Within r2SCAN+rVV10, VOF3 in P21/c is found to have a volume of the conventional unit cell (20 atoms) of 253.2 Å³.
Within PBEsol, orthorhombic V₂RuPt in Cmmm, no. 65 is found to have a volume of the conventional unit cell of 216.0 Å³ and a number of atoms in the cell of 16.